r²SCAN predicts that BaGa4Ge3 [P4/mmm, No. 123] has a calculated band gap of 0.0 eV.
r2SCAN+rVV10 predicts that CsAgBr2 [Cmcm] has a gap slope with pressure of 21.2 meV/GPa, a calculated gap slope with log volume of -0.47 eV, a calculated least direct gap slope with log volume of -1.54 eV and a hydrostatic bulk modulus of 22.2 GPa.
PBE0 predicts that Lu on Hf's site next to interstitial Li in monoclinic HfO2 [P21/c] (remark: some electrons of Lu_Hf–Li_i(-1) may be the host's own) has a transition level above valence band (0/-1) of 5.97 eV.
r2SCAN+rVV10 gives ammonium azide ((NH4)(N3)) [Pmna, No. 53] an energy above hull of 178 meV/atom, a cohesive energy of 3.65 eV/atom and a density of 1.43 g/cm³. In the lab, (NH4)(N3) (Pmna) shows a density of 1.346 g/cm³ (solid, 298 K, orthorhombic crystals).
HSE06 predicts that S on P's site in Ca3Si8P14 [P21/c] (site 4e at 0.41 0.1 0.29) has a transition level above valence band (+1/-1) of 1.05 eV and a transition level below conduction band (+1/-1) of 0.48 eV.
r2SCAN+rVV10 predicts that C8H3Cl2CuNO4 [P21/c] has a field gradient Vzz (Cu) of -16.5 ×10²¹ V/m², a field gradient's asymmetry (Cu) of 0.25, a quadrupole coupling size (Cu) of 87.9 MHz, a highest NQR line (Cu) of 44.4 MHz, a field gradient Vzz (N) of -5.69 ×10²¹ V/m² and a field gradient's asymmetry (N) of 0.02.
r2SCAN+U predicts that CaMgMnF6 [P-31c, No. 163] has a field gradient Vzz (Ca) of 2.90 ×10²¹ V/m², a field gradient's asymmetry (Ca) of 0.00, a quadrupole coupling size (Ca) of 2.86 MHz, a highest NQR line (Ca) of 0.612 MHz, a field gradient Vzz (Mg) of 0.36 ×10²¹ V/m² and a field gradient's asymmetry (Mg) of 0.00.
HSE06+SOC predicts that the Ge–AlGaAs (Al content 50%) heterointerface, coherently strained to (110)-oriented Ge has a hole barrier from the first layer into the second of 0.913 eV, a calculated first layer's gap of 0.716 eV and a calculated second layer's gap of 1.941 eV.
r2SCAN+U gives kieserite-type CoSO4·H2O an elastic constant (C44) of 27.8 GPa, an elastic constant (C55) of 40.4 GPa, an elastic constant (C66) of 28.3 GPa, an elastic constant (C15) of -28.9 GPa, an elastic constant (C25) of -6.5 GPa and an elastic constant (C35) of -6.4 GPa.
HSE06 predicts that rubidium iron pyrophosphate (RbFeP2O7) [P2_1/c, No. 14] has a calculated least direct gap of 4.04 eV.
r²SCAN gives Ag2AuF [R3m] an electrons per atom (filled shells, Ag 4d) of 9.9, a band centre from the Fermi level (filled shells, Ag 4d) of -3.98 eV, an electrons per atom (filled shells, Au 5d) of 9.8, a band centre from the Fermi level (filled shells, Au 5d) of -4.19 eV, an electrons per atom (filled shells, F 2p) of 5.7 and a band centre from the Fermi level (filled shells, F 2p) of -5.09 eV.
r²SCAN gives VFeCoGa [F-43m] (remark: doubtful) a density of states within about 0.2 eV of the Fermi level of 0.621 states/eV per atom, a mean Fermi velocity of 2.094 10⁵ m/s, a spin polarisation near the Fermi level of 56.21 % and a largest spin moment on one atom of 1.142 μB.
r²SCAN predicts that Ba2AlOsO6 [Fm-3m] has an energy above hull of 21 meV/atom, a cohesive energy of 5.83 eV/atom, a density of 7.89 g/cm³ and a formation energy with spin-orbit coupling of -2.547 eV/atom.
r²SCAN gives ZnIn2TiO6 [R3] a largest longitudinal e of 3.81 C/m², a largest longitudinal d of 22.9 pC/N, a largest shear d of 37.9 pC/N, a size of hydrostatic d of 26.9 pC/N, a largest longitudinal g of 93.5 mV m/N and a largest thickness coupling k2 of 26.9 %.
PBEsol predicts that NbSCl2 [C2, No. 5] has a mean electron mass of 1.77 m_e.
PBEsol0 predicts that BeCd3S4 [I-42m] (+1% uniaxial strain along [110]) has a calculated band gap of 3.2 eV.